When the strontium europium platinum oxide Sr2EuPtO6 in P2_1/c is calculated with r²SCAN, the nearest-neighbour bond length d(Pt–O) is 1.98 Å, the nearest-neighbour bond length d(Eu–O) is 2.25 Å and the nearest-neighbour bond length d(Sr–O) is 2.52 Å.
When the Ta-Nb-W-Ru compound Ta2NbWRu2 in Cmmm (at p = 15 GPa) is calculated with HSE06, the calculated energy band gap is 0.00 eV.
We ran r²SCAN on the Sn–ZnSe(001) interface and found that its interface energy E_int is 0.42 J/m².
We ran r²SCAN on Sr2Pt3Zn5 in Ibam and found that its intraband plasma frequency is 3.33 eV, its rms electron group velocity at E_F is 4.41 ×10⁵ m/s, its electrical resistivity times electron MFP is 21.5 ×10⁻¹⁶ Ω m², its minimum unscreened plasma frequency is 3.13 eV, its ω_p,max is 3.61 eV and its ρ_0λ along the best axis is 18.1 ×10⁻¹⁶ Ω m².
We ran vdW-DF3-opt2 on CuInSn in P21/m and found that its average DOS within approximately ±0.2 eV of the Fermi level is 0.311 states/eV per atom.
When C12H25Cl3CuN4 in R3 is calculated with r2SCAN+rVV10, the m*_h,∥c is 1.6 m0.
We ran r²SCAN on the Ba-Zn-Sn compound BaZnSn in P6_3/mmc and found that its TCR at 300 K is 0.35 % per K, its electrical resistivity at 77 K is 15 micro-ohm cm, its electrical resistivity ρ at 300 K of a 8 nm wire oriented along the most favourable of the three axes is 130 micro-ohm cm, its current-weighted average electron MFP ⟨ℓ⟩ at 300 K is 14 nm, its transport relaxation time τ_tr (Drude model, 300 K) is 27 fs and its electronic thermal conductivity from the Wiedemann–Franz law at 300 K is 9.7 W m-1 K-1.
When the Sc-Ni-Cu compound ScNi4Cu in F-43m is calculated with r²SCAN, the elastic stiffness constant C11 is 250 GPa, the elastic stiffness constant C12 is 113 GPa and the elastic stiffness constant C44 is 91.8 GPa.
When Cd2OS in Cmc2_1 is calculated with PBEsol, the average DOS within approximately ±0.2 eV of the Fermi level is 0.043 states/eV per atom.
We ran HSE06 on a Cr-for-C substitution in 4H-SiC (site 2a: 0 0 0.19) (remark: further charges may be stable) and found that its ε(+3/+2) − E_v is 0.06 eV, its E_c − ε(+3/+2) is 3.08 eV, its ε(+2/+1) − E_v is 0.58 eV, its E_c − ε(+2/+1) is 2.56 eV, its E_c − ε(+1/0) is 0.95 eV and its ε(0/−1) − E_v is 2.91 eV. Experimentally, SiC (4H, P63mc) has a defect level below the conduction band of 0.74 eV (for Cr, donor) and a defect level below the conduction band of 0.18 eV (for Cr, acceptor).
We ran r2SCAN+rVV10 with HSE06 band edges on S on As's site in Ba2Sr3As4 in P21/c (site 4e at 0.4 0.53 0.68, in the growth that favours it most) (remark: further charges may be stable) and found that its defect formation energy E^f for a mid-gap Fermi level is 0.35 eV.
We ran r²SCAN on ErYO2(CN2) in P3m1 and found that its m* of holes parallel to the (001) plane is 2.8 m0 and its m*_h,∥c is 3.6 m0.
When the potassium scandium neptunium selenide K2ScNpSe4 in P2/m is calculated with r2SCAN+rVV10, the valence band effective density of states N_v at 300 K is 3.6e+19 per cm³, the spacing between the uppermost valence band and the next one of like spin is 0.21 eV and the energy spacing ΔE between the α- and β-spin valence-band tops is 1.60 eV.
We ran r2SCAN+U on the rubidium uranium chloride RbUCl6 in R-3m and found that its E_f is -2.02 eV atom⁻¹.
We ran r²SCAN on LaCoNi2 in R-3m (remark: metallic, and in good metals electrons carry most of the heat) and found that its B/G is 3.69, its longitudinal sound velocity v_L is 4.23 km s⁻¹, its transverse acoustic velocity is 1.89 km s⁻¹, its average sound velocity is 2.13 km s⁻¹, its Debye temperature T_D is 244 K and its lower limit of lattice thermal conductivity is 0.66 W m-1 K-1.
When the V-Zn compound VZn in P4/mmm is calculated with r²SCAN, the average volume per atom is 13.9 Å³ per atom.